Simulation summary

- Mo₂.₂₅V₀.₇₅B₂ (space group P4/mbm, tetragonal), random solid solution: DFT-r2SCAN formation energy from the elements -0.52 eV atom⁻¹
- tetragonal Al₂In₂SbAs₃ (space group P4̄m2, tetragonal): BEEF-vdW formation energy from the elements -0.27 eV atom⁻¹